DFT results

compound, symmetry, method, calculated band gap less the depth of the self-trapped hole's level [eV]
Li11AgF12, Pmmm, "derived from HSE06, and from the study of self-trapping (r2SCAN, with the carrier's self-interaction removed)", 1.22